Calculated properties

| compound | symmetry | theory | result |
|---|---|---|---|
| delafossite copper scandium oxide | R-3m, no. 166 | r²SCAN | unit cell volume (hexagonal axes, Z = 3) 153.9 Å³ |
| scandium titanium antimonide Sc<sub>3</sub>Ti<sub>2</sub>Sb<sub>3</sub> | P6<sub>3</sub>/mcm, no. 193 | GGA-PBEsol | volume of the conventional unit cell (Z = 2) 324.2 Å³ |
| Cd6 S5 Te1 | Cm, no. 8 | HSE06+D3(BJ) | unit cell volume (Z = 2) 603.1 Å³; volume per atom 25.13 Å³ |
| indium gallium telluride In<sub>3</sub>GaTe<sub>4</sub> | I-42m, no. 121 | r²SCAN | unit-cell volume 514.9 Å³; number of formula units Z 2 |
| lithium indium phosphide Li<sub>3</sub>In<sub>7</sub>P<sub>8</sub> | I-4m2, no. 119 | r2SCAN+rVV10 | unit cell volume 821.2 Å³; number of formula units Z 2 |
| C1 Hf4 N1 Si2 | P-3m1, no. 164 | MS1 | unit-cell volume 119.6 Å³; number of formula units Z 1 |
| Bi1 Cd2 O6 Sb1 | R3, no. 146 | GGA-PBEsol | cell volume (hexagonal axes) 409.0 Å³; number of formula units Z 3 |
| Ti-Rh-Au compound Ti<sub>2</sub>RhAu | P4/mmm, no. 123 | r²SCAN | unit cell volume (Z = 1) 62.36 Å³ |
| Pd-Pt-Ag compound Pd<sub>2</sub>PtAg<sub>6</sub> | C2/m, no. 12 | r²SCAN | unit-cell volume 295.4 Å³; number of formula units Z 2 |
| C<sub>2</sub>H<sub>6</sub>Zn | P2<sub>1</sub>/c, no. 14 | PET-MAD-S 1.6+D3(BJ) (machine-learned potential) | volume of the unit cell (Z = 4) 339.0 Å³; volume per atom 9.417 Å³ |
| Sr2MgAg3 | Fmmm | r²SCAN | unit cell volume 1344 Å³; number of formula units Z 8; volume per atom 28.00 Å³ |
| ordered AgIn<sub>0.5</sub>Ga<sub>0.5</sub>Se<sub>2</sub> | I-42m, no. 121 | r2SCANh | unit cell volume 420.5 Å³; number of atoms in the cell 16 |
| F4 Ge3 O4 | P2<sub>1</sub>/c, no. 14 | r2SCAN+rVV10 | volume of the unit cell 447.9 Å³; number of atoms in the cell 44 |
| ordered Hf<sub>0.5</sub>Zr<sub>0.5</sub>N | P4/nmm, no. 129 | r²SCAN | unit cell volume 94.62 Å³; number of atoms in the cell 8; volume per atom 11.83 Å³ |
| DyVO4 | I41/a | r²SCAN | conventional cell volume 282.2 Å³; number of formula units Z 4 |
| Mo-Ti compound Mo<sub>3</sub>Ti | Pm-3n, no. 223 | r²SCAN | unit cell volume (8 atoms) 126.8 Å³ |
| hexagonal boron nitride | - | LDA | unit-cell volume 34.92 Å³; number of atoms in the cell 4; volume per atom 8.729 Å³ |
| ordered Cs<sub>0.5</sub>K<sub>0.5</sub>PO<sub>2</sub> | C2, no. 5 | GGA-PBEsol | cell volume 298.8 Å³; number of atoms in the cell 16; volume per atom 18.68 Å³ |
| Y-Pt compound Y<sub>5</sub>Pt<sub>3</sub> | P6<sub>3</sub>/mcm, no. 193 | r²SCAN | cell volume 382.6 Å³; number of atoms in the cell 16 |
| hafnium ruthenium platinum silicide HfRuPtSi<sub>2</sub> | I-4m2, no. 119 | MS2 | unit cell volume 151.8 Å³; number of formula units Z 2 |
| indium(III) selenide (In<sub>2</sub>Se<sub>3</sub>) | P2<sub>1</sub>/m, no. 11 | r²SCAN | unit cell volume (10 atoms) 290.0 Å³ |
| diyttrium carbide (Y<sub>2</sub>C) | P-3m1, no. 164 | r²SCAN | volume of the conventional unit cell 70.01 Å³; number of formula units Z 1 |
| Mg2Sc2Si2O | I4/mmm | r2SCAN-L | cell volume 250.0 Å³; number of formula units Z 2 |
| Zr4PdAg | Cmmm | MACE-MPA-0 (machine-learned potential) | volume of the unit cell 248.9 Å³; number of atoms in the cell 12; volume per atom 20.74 Å³ |